First-principles data

When Cu in R-3m is calculated with DFT-LDA, the cell volume (hexagonal axes, 9 atoms) is 97.36 Å³ and the volume per atom is 10.82 Å³.
When Ti4GeN3 in P63/mmc is calculated with r²SCAN+rVV10, the volume of the unit cell (16 atoms) is 176.3 Å³ and the volume per atom is 11.02 Å³.
When diaspore (HAlO2) is calculated with GGA-PBEsol, the unit cell volume is 116.9 Å³, the number of formula units Z is 4 and the volume per atom is 7.303 Å³.
We ran PET-OMat-S (machine-learned potential) on Rb2ZrCl2I4 in C2/m and found that its unit-cell volume (Z = 2) is 751.5 Å³.
When Bi6SeO12 in R-3 is calculated with r²SCAN+rVV10, the unit cell volume (hexagonal axes) is 847.0 Å³, the number of formula units Z is 3 and the volume per atom is 14.86 Å³.
When scheelite LuNbO4 in I41/a is calculated with r²SCAN, the volume of the unit cell is 285.1 Å³ and the number of formula units Z is 4.
When ordered YHf0.5Ti0.5NO2 in C2 is calculated with r²SCAN, the cell volume V (20 atoms) is 246.0 Å³.
When Co5NiGe4 in Pm is calculated with HSE (remark: doubtful), the unit cell volume is 136.6 Å³ and the number of atoms in the cell is 10.
We ran MS-B86bl on ordered BaFeRhSb0.5As1.5 in C2 and found that its conventional cell volume (20 atoms) is 430.3 Å³.
When Cd3GeN in Pm-3m is calculated with HSE, the cell volume V is 95.06 Å³, the number of formula units Z is 1 and the volume per atom is 19.01 Å³.
When Zr10Sb7 in P-31m is calculated with r²SCAN, the volume of the conventional unit cell (Z = 1) is 380.3 Å³.
We ran SevenNet-0 (machine-learned potential) on Ca3ZnAl3Ga2 in P-62m and found that its cell volume V is 193.4 Å³ and its number of formula units Z is 1.
When ZrRhP in F-43m is calculated with MS0, the unit cell volume is 211.1 Å³ and the number of atoms in the cell is 12.
We ran GGA-PBEsol on fluorite-type MgF2 in Fm-3m and found that its volume of the conventional unit cell is 119.4 Å³ and its number of atoms in the cell is 12.
We ran SevenNet-l3i5 (machine-learned potential) on Sr2GaTaO6 in P4/mbm and found that its volume of the conventional unit cell (Z = 2) is 254.4 Å³.
We ran HSE03+SOC on Na2HgBr2I2 in P1 and found that its cell volume V is 292.9 Å³ and its number of formula units Z is 1.
We ran SevenNet-l3i5 (machine-learned potential) on Ni2Al in I4/mmm and found that its cell volume (Z = 2) is 69.24 Å³.
We ran r²SCAN+rVV10 on K3AsS3 in P213 and found that its unit cell volume is 803.0 Å³ and its number of formula units Z is 4.
When Fe7Ni2 in P-31m is calculated with MACE-MPA-0 (machine-learned potential), the volume of the unit cell is 105.3 Å³ and the number of formula units Z is 1.
We ran r²SCAN on Y3Co2Ga9 in Immm and found that its cell volume (28 atoms) is 479.9 Å³ and its volume per atom is 17.14 Å³.
When AuGaSe2 in C2/m is calculated with GGA-PBEsol, the conventional cell volume is 186.8 Å³ and the number of formula units Z is 2.
When GeS in P21/m is calculated with r²SCAN+rVV10, the unit cell volume is 82.61 Å³, the number of formula units Z is 2 and the volume per atom is 20.65 Å³.
When YInAl2O6 in R32 is calculated with PET-OMAD-S+D3(BJ) (machine-learned potential), the volume of the conventional unit cell (hexagonal axes, Z = 3) is 294.9 Å³ and the volume per atom is 9.829 Å³.
When geikielite (MgTiO3) in R-3 is calculated with WC, the unit-cell volume (hexagonal axes) is 307.3 Å³ and the number of atoms in the cell is 30.
We ran r²SCAN on IrSnSe in P21/c and found that its unit cell volume (Z = 4) is 244.5 Å³.
We ran GGA-PBEsol on La2NiZrO6 in R-3 (remark: not the ground state) and found that its cell volume V (hexagonal axes, Z = 3) is 381.6 Å³.
We ran r²SCAN on PdO2 in P-3m1 and found that its unit cell volume (3 atoms) is 35.40 Å³ and its volume per atom is 11.80 Å³.
When LiRh2Sn in Fm-3m is calculated with GGA-PBEsol, the unit-cell volume (Z = 4) is 228.9 Å³.
When WGe2 in I4/mmm is calculated with rSCAN, the cell volume V is 90.37 Å³ and the number of formula units Z is 2.
When PrY3S6 in P21/m is calculated with r²SCAN, the unit cell volume is 478.6 Å³ and the number of formula units Z is 2.
We ran GGA-PBE on MnMoGe2 in P21 and found that its cell volume V (8 atoms) is 118.6 Å³ and its volume per atom is 14.83 Å³.
We ran r²SCANh on InCu2PSe4 in I-42m and found that its volume of the unit cell is 381.4 Å³ and its number of formula units Z is 2.